Simulation summary

According to r2SCAN with HSE06 band edges, the Nᵢ defect in chalcopyrite-type CuPN₂ (Δμ from equilibrium with the host's decomposition products) has an E_f(q = -2, E_F = E_VBM) of 8.74 eV and an E_f(q = -3, E_F = E_VBM) of 11.82 eV.

According to r2SCAN with HSE06 band edges, the Hᵢ defect in AgMoO₂(PO₄) (P2₁/c) (optimal growth conditions for forming the defect) (remark: further charges may be stable) has an E_f(q = +1, E_F = E_VBM) of -1.56 eV and an E_f(q = 0, E_F = E_VBM) of 0.44 eV.

According to r2SCAN+rVV10 with HSE06 band edges, Mn on Cu's site in AgCuAl2Te4 (I-4) (in the growth that favours it most) has an E_f(q = -1, E_F = E_VBM) of 3.65 eV.

According to r2SCAN with HSE06 band edges, the In(Sn) defect in half-Heusler ScAuSn (F4̄3m) (optimal growth conditions for forming the defect) (remark: Its formation energy is below zero at every Fermi level, so either the crystal takes up this defect in bulk, or a competing phase that would limit it isn't listed) has an E_f(q = 0, E_F = E_VBM) of -0.12 eV and an E_f(q = -1, E_F = E_VBM) of -0.09 eV.

According to r2SCAN with HSE06 band edges, the V(S) defect in AgCuCdSiS₄ (I4̄) (optimal growth conditions for forming the defect) has an E_f(q = +2, E_F = E_VBM) of 1.02 eV, an E_f(q = +1, E_F = E_VBM) of 1.76 eV, an E_f(q = 0, E_F = E_VBM) of 1.81 eV, an E_f(q = -1, E_F = E_VBM) of 3.74 eV and an E_f(q = -2, E_F = E_VBM) of 5.97 eV.

According to r2SCAN+rVV10 with HSE06 band edges, the Al(Zr) defect in CdI2-type zirconium diselenide (optimal growth conditions for forming the defect) has an E_f(q = 0, E_F = E_VBM) of 1.21 eV and an E_f(q = -1, E_F = E_VBM) of 1.22 eV.

According to r2SCAN with HSE06 band edges, the Br(Te) defect in RuTe₂ (ruthenium ditelluride) (Pa3̄) (optimal growth conditions for forming the defect) has an E_f(q = +1, E_F = E_VBM) of 0.41 eV.

According to r2SCAN+rVV10 with HSE06 band edges, Al on Zn's site in CaZn2Sb2 (P-3m1) (in the growth that favours it most) (remark: further charges may be stable) has an E_f(q = +1, E_F = E_VBM) of 0.35 eV and an E_f(q = 0, E_F = E_VBM) of 0.85 eV.